DFT results

Task: estimate the r2SCAN meta-GGA result for Hf substituting for Mg in zinc-blende MgSe (F-43m) (1 in 27) (remark: doubtful: the moment doesn't fit the electron count, so bands are partly filled on this k-mesh).
Answer: M_tot per cell 1.813 μ_B and maximum site-projected spin moment 0.948 μ_B

Task: estimate the DFT (PBEsol) result for a neutral vacancy on the oxygen sublattice (site 2 of 3) in B2CuO6Sn (#2) (30-atom cell).
Answer: M_tot per cell 1 μ_B and maximum site-projected spin moment 0.442 μ_B